## CsInP (C2/m)
r2SCAN+SOC results
valence-band spin splitting Δv: 0.00 meV
VB spin-splitting coefficient α: 0.00 eV Å
conduction-band spin splitting Δc: 0.00 meV
spin-splitting strength α in the conduction band: 0.00 eV Å

## CaMgPBr (R-3m, #166)
r2SCAN+SOC results
valence-band spin splitting Δv: 0.00 meV
VB spin-splitting coefficient α: 0.00 eV Å
conduction-band spin splitting Δc: 0.00 meV
spin-splitting strength α in the conduction band: 0.00 eV Å

## Ba4BiSbO (I4mm, #107)
r2SCAN+SOC results
valence-band spin splitting Δv: 0.00 meV
conduction-band spin splitting Δc: 0.00 meV

## SrCa2PbBr8 (P2/m, #10)
r2SCAN+SOC results
valence-band spin splitting Δv: 0.00 meV
VB spin-splitting coefficient α: 0.00 eV Å
conduction-band spin splitting Δc: 0.00 meV
spin-splitting strength α in the conduction band: 0.00 eV Å

## CaAu2Br8 (I422, #97)
r2SCAN+SOC results
valence-band spin splitting Δv: 8 meV
VB spin-splitting coefficient α: 0.10 eV Å
conduction-band spin splitting Δc: 0.00 meV

## C10H8Cl2HgN2S2 (C2/c, #15)
r2SCAN+SOC results
valence-band spin splitting Δv: 0.00 meV
VB spin-splitting coefficient α: 0.00 eV Å
conduction-band spin splitting Δc: 0.00 meV
spin-splitting strength α in the conduction band: 0.00 eV Å

## SrYCuTe3 (P2_1/m, #11)
r2SCAN+SOC results
valence-band spin splitting Δv: 0.00 meV
VB spin-splitting coefficient α: 0.00 eV Å
conduction-band spin splitting Δc: 0.00 meV
spin-splitting strength α in the conduction band: 0.00 eV Å

## CsTlHgCl4 (P2_1/m, #11)
r2SCAN+SOC results
valence-band spin splitting Δv: 0.00 meV
VB spin-splitting coefficient α: 0.00 eV Å
conduction-band spin splitting Δc: 0.00 meV
spin-splitting strength α in the conduction band: 0.00 eV Å